Simulation summary

[DFT-r2SCAN] barium mercury zinc sulfide Ba2HgZnS4 (space group P21, no. 4): conventional cell volume = 422.1 Å³, number of formula units Z = 2
[r2SCAN+rVV10] Ni-Au-Sn compound NiAuSn3 (space group P21/c, no. 14): conventional cell volume (20 atoms) = 407.5 Å³, volume per atom = 20.37 Å³
[PET-OMat-S (machine-learned potential)] Nb-Cu compound Nb5Cu (space group P4/mmm, no. 123): conventional cell volume = 104.0 Å³, number of formula units Z = 1
[r2SCAN+D3(BJ)-ATM] scandium silver telluride ScAgTe2 (space group P-3m1, no. 164): conventional cell volume (Z = 1) = 104.2 Å³
[Stillinger-Weber (force field)] Cd4Se3S (space group P-43m): conventional cell volume = 215.6 Å³, number of formula units Z = 1
[PET-OMat-S (machine-learned potential)] Cu-Al compound CuAl (space group P-6m2, no. 187): conventional cell volume = 27.07 Å³, number of atoms in the cell = 2, volume per atom = 13.53 Å³
[MS2] cesium bismuth telluride CsBi4Te6 (space group C2/m, no. 12): conventional cell volume = 3218 Å³, number of atoms in the cell = 88
[DFT-PBEsol] Cl1 Cs1 Cu1 I1 (space group Cmcm, no. 63): conventional cell volume (Z = 4) = 508.9 Å³
[r2SCANh] ruthenium beryllium hydride RuBe2H6 (space group R-3, no. 148): conventional cell volume (hexagonal axes, Z = 3) = 207.9 Å³
[PET-OMAD-S (machine-learned potential)] tungsten boride W2B3 (space group Imm2, no. 44): conventional cell volume = 96.49 Å³, number of formula units Z = 2, volume per atom = 9.649 Å³
[DFT-HSE06] CdHg4SeS2Te2 (space group Cm): conventional cell volume = 602.2 Å³, number of atoms in the cell = 20
[rev-vdW-DF2] B1 In1 N1 P1 (space group P3m1, no. 156): conventional cell volume = 110.7 Å³, number of formula units Z = 2